With r2SCAN+rVV10, we obtain for cubic ordered Hg₀.₂₅Cd₀.₇₅Te (P4̄3m) a mean electron effective mass of 0.07 m_e.
When SiO2 (amorphous) is measured, the electron mass is 0.5 m_e (film, tunnelling effective mass, thermally grown thin oxide, Fowler-Nordheim tunnelling). With optB88-vdW, we obtain for beta-cristobalite SiO₂ (I4̄2d) (+2.4% biaxial strain in (100), no Poisson relaxation) a mean electron effective mass of 0.58 m_e.
Calculations on Tl2VSe2F (P21/m) with r²SCAN yield a mean electron effective mass of 3.40 m_e.
Experiment gives CdIn2Se4 (phase not stated) an electron mass of 0.15 m_e (approximate, nearly independent of composition across the CdIn2Se4-CdIn2Te4 alloys, thermoelectric power). Calculations on beta-CdIn₂Se₄ (I4̄) with r2SCAN+rVV10 yield a mean electron effective mass of 0.15 m_e.
With r²SCAN, we obtain for CuV2Te2O10 (P-1) a mean electron effective mass of 7.60 m_e.
Calculations on trigonal Ac3 Al2 O9 Rh1 (P3̄m1) with r²SCAN yield a mean electron effective mass of 1.30 m_e.
Calculations on Ca5MgSSe5 (Cm) with r²SCAN (remark: doubtful) yield a mean electron effective mass of 0.41 m_e.
Calculations on trigonal C2 Cs1 K1 Pd1 (P3m1) with HSE yield a mean electron effective mass of 0.56 m_e.
With r²SCAN, we obtain for hexagonal Ba1 Br1 H1 O1 (P6₃mc) a mean electron effective mass of 0.39 m_e.
Calculations on triclinic C₁₀H₂₆Cl₂N₆NiO₈ (P1̄) with r2SCAN+rVV10 yield a mean electron effective mass of 4.10 m_e.
Calculations on triclinic Cu3 Na3 P2 S8 (P1) with r²SCAN yield a mean electron effective mass of 0.36 m_e.
With r2SCAN+rVV10, we obtain for triclinic C₂₄H₂₆Cl₂CoN₄O₁₆ (P1̄) a mean electron effective mass of 5.30 m_e.